Simulation summary

* TiFeIrIn (F-43m): PET-OMat-S (machine-learned potential) bulk modulus B0 164 GPa